HSE run on rhombohedral GaGeSe [R-3m] finished: computed smallest direct gap = 1.03 eV, computed electronic band gap E_g with SOC included = 0.98 eV
r²SCAN run on triclinic La13Gd3O24 (lanthanum gadolinium oxide) [P1] finished: ΔE_hull = 10 meV atom⁻¹, atomisation energy per atom = 6.96 eV/atom, ρ_calc = 6.18 g/cm3
r2SCAN+rVV10 run on skutterudite CoSb3 finished: computed smallest direct gap = 0.480 eV [measured: band gap 0.04 eV (skutterudite, single crystal, Shubnikov-de Haas)]
HSE run on monoclinic NiAu2AlO6 (nickel gold aluminum oxide) [C2/c] finished: computed VBM–CBM gap = 2.31 eV